Au₂LiNaBr₄ (P2/m, #10) was studied in DFT-r2SCAN, where its m_e* equals 0.43 m_e.